DFT results

HgCd₄Cl₈ [C2/m] by r2SCAN+rVV10 -> E_hull 38 meV/atom, cohesive energy E_c 2.56 eV/atom, mass density 4.63 g/cc, heat of formation with spin-orbit effects included -1.272 eV/atom
YNb2O5N [P1] by r2SCAN -> E_hull 59 meV/atom, cohesive energy E_c 6.91 eV/atom, mass density 5.55 g/cc
Ca₂MgMoN₄ [Pmn2₁] by r2SCAN -> E_hull 35 meV/atom, cohesive energy E_c 4.94 eV/atom, mass density 3.48 g/cc
MoN2 [P-6m2] by r2SCAN -> E_hull 41 meV/atom, cohesive energy E_c 5.47 eV/atom, mass density 7.26 g/cc
Pt₂BrCl [R3m] by r2SCAN+rVV10 -> E_hull 3 meV/atom, cohesive energy E_c 4.11 eV/atom, mass density 10.11 g/cc, heat of formation with spin-orbit effects included -0.326 eV/atom
CuMn(PO4)2 [P21/m] by r2SCAN -> E_hull 48 meV/atom, cohesive energy E_c 5.01 eV/atom, mass density 3.99 g/cc
Ag2PbZrCl8 [P-1] by r2SCAN+rVV10 -> E_hull 45 meV/atom, cohesive energy E_c 3.61 eV/atom, mass density 4.27 g/cc, heat of formation with spin-orbit effects included -1.423 eV/atom
Mg₃Se₂S [Cc] by r2SCAN+rVV10 -> E_hull 39 meV/atom, cohesive energy E_c 3.83 eV/atom, mass density 2.93 g/cc
NaRa2PuO6 [Fm-3m] by r2SCAN -> E_hull 0.0 meV/atom, cohesive energy E_c 5.17 eV/atom, mass density 8.35 g/cc, heat of formation with spin-orbit effects included -2.811 eV/atom
CuSnAsS4 [Imma] by r2SCAN -> E_hull 60 meV/atom, cohesive energy E_c 3.43 eV/atom, mass density 4.52 g/cc, heat of formation with spin-orbit effects included -0.305 eV/atom
Cs2Co(SO4)2·6H2O [P21/c] by r2SCAN+U -> E_hull 0.0 meV/atom, mass density 2.86 g/cc
KCuPO₄·H₂O [P2₁/c] by r2SCAN+U -> E_hull 0.0 meV/atom, mass density 3.00 g/cc
Rb₂NaAsF₆ [Fm3̄m] by r2SCAN -> E_hull 47 meV/atom, cohesive energy E_c 3.76 eV/atom, mass density 3.96 g/cc
C₂₀H₁₀ClN₅OS [P1̄] by r2SCAN+rVV10 -> E_hull 286 meV/atom, cohesive energy E_c 5.47 eV/atom, mass density 1.61 g/cc
Cs₃Na(CO₃)₂ [P3̄m1] by r2SCAN -> E_hull 40 meV/atom, cohesive energy E_c 4.79 eV/atom, mass density 4.05 g/cc
MgAl4O7 [C2/c] by r2SCAN -> E_hull 54 meV/atom, cohesive energy E_c 6.22 eV/atom, mass density 3.00 g/cc; vs experimental value: MgAl4O7 (spinel, Fd-3m): density = 3.63 g/cm³ (synthetic, alumina-rich)
Na₂In₂S₃ [C2/m] by r2SCAN -> E_hull 0.0 meV/atom, cohesive energy E_c 3.30 eV/atom, mass density 3.57 g/cc
LaPrH₂Cl₄ [P6̄m2] by r2SCAN+rVV10 (remark: 4f levels left out) -> E_hull 7 meV/atom, mass density 3.95 g/cc
Rb₃AcPu₂S₆ [C2/m] by r2SCAN+rVV10 -> E_hull 8 meV/atom, cohesive energy E_c 4.70 eV/atom, mass density 5.41 g/cc, heat of formation with spin-orbit effects included -2.007 eV/atom
CuMnVO₄ [Cmcm] by r2SCAN+U -> E_hull 25 meV/atom, mass density 4.79 g/cc
NaCrSe₂ [R3̄m] by r2SCAN -> E_hull 0.0 meV/atom, cohesive energy E_c 3.51 eV/atom, mass density 4.67 g/cc
EuIr₂P₂ [P3₂21] by r2SCAN -> E_hull 0.0 meV/atom, cohesive energy E_c 5.73 eV/atom, mass density 10.9 g/cc, heat of formation with spin-orbit effects included -1.071 eV/atom
GdAuSnTe₃ [Cmcm] by r2SCAN+rVV10 -> E_hull 60 meV/atom, cohesive energy E_c 3.92 eV/atom, mass density 8.17 g/cc, heat of formation with spin-orbit effects included -0.729 eV/atom
RbAgPtCl₆ [P312] by r2SCAN+rVV10 -> E_hull 87 meV/atom, cohesive energy E_c 3.05 eV/atom, mass density 3.75 g/cc, heat of formation with spin-orbit effects included -1.056 eV/atom